DFT results

| Formula | Symmetry | Functional | Result |
|---|---|---|---|
| HfCaTeO6 | P312 | r²SCAN | unit cell volume 122.4 Å³; number of formula units Z 1; volume per atom 13.60 Å³ |
| GaAlSb2 | R3m | PBE+D3 | unit cell volume (hexagonal axes, 12 atoms) 357.9 Å³ |
| Sn2ZrO6 | Pbcn | r²SCAN | cell volume (Z = 4) 435.6 Å³ |
| zirconyl oxalate (ZrO(C2O4)) | C2/c | r2SCAN+rVV10 | unit cell volume (Z = 8) 892.8 Å³ |